Simulation summary

## CrPdAs (P-62m, no. 189)
r²SCAN results
conventional cell volume: 140.2 Å³
number of formula units Z: 3

## As2Se3 (C2/m)
MACE-MPA-0+D3(BJ) (machine-learned potential) results
conventional cell volume (20 atoms): 485.5 Å³

## ordered Ga<sub>0.5</sub>Al<sub>0.5</sub>P<sub>0.75</sub>Sb<sub>0.25</sub> (Cmm2, no. 35)
GFN1-xTB (tight binding) results
conventional cell volume (16 atoms): 366.3 Å³
volume per atom: 22.89 Å³

## Ba<sub>4</sub>SbAsO (I4mm, no. 107)
r2SCAN+rVV10 results
conventional cell volume: 482.7 Å³
number of formula units Z: 2

## NaHF<sub>2</sub> (R-3m, no. 166)
PBEsol results
conventional cell volume (hexagonal axes, Z = 3): 145.1 Å³

## ordered InSe<sub>0.75</sub>S<sub>0.25</sub> (R3m, no. 160)
r2SCAN+D4 results
conventional cell volume (hexagonal axes): 696.2 Å³
number of atoms in the cell: 24

## BeZnSeTe (Pmm2, no. 25)
r²SCAN results
conventional cell volume (Z = 1): 90.68 Å³

## BaAuSi (P-6m2, no. 187)
WC results
conventional cell volume (3 atoms): 79.41 Å³

## ZrSn<sub>2</sub>S<sub>4</sub>Se<sub>2</sub> (Cm, no. 8)
rVV10 results
conventional cell volume: 448.7 Å³
number of atoms in the cell: 18

## Pb4GeSn3 (P2)
PBEsol results
conventional cell volume (8 atoms): 288.1 Å³

## ZrSiC<sub>2</sub> (R3m, no. 160)
PBEsol results
conventional cell volume (hexagonal axes, Z = 3): 158.0 Å³
volume per atom: 13.16 Å³

## Ba<sub>2</sub>CrNbO<sub>6</sub> (Fm-3m, no. 225)
r²SCAN results
conventional cell volume (Z = 4): 521.6 Å³
volume per atom: 13.04 Å³